Compound & Symmetry & Functional & Remark & Electronic thermal conductivity κ$_e$ at 300 K estimated using the Wiedemann-Franz law [W/(m K)] & Ratio of bulk to shear moduli (K/G) & Speed of sound (longitudinal) [km/s] & Shear sound velocity [km/s] & Average sound velocity [km/s] & T$_{Debye}$ [K] & Minimum phonon thermal conductivity [W/(m K)] \\
\hline
Ca2PtIn8 & P4/mmm & r²SCAN & metallic, and in good metals electrons carry most of the heat & 34 & 2.00 & 3.50 & 1.92 & 2.14 & 220 & 0.49 \\